Computed values

* Cu5SnSi (P4/mmm): HSE06 cell volume V 99.96 Å³, number of formula units Z 1
* CaF2 (P42/mnm): MACE-MPA-0 (machine-learned potential) volume of the unit cell (6 atoms) 99.37 Å³, volume per atom 16.56 Å³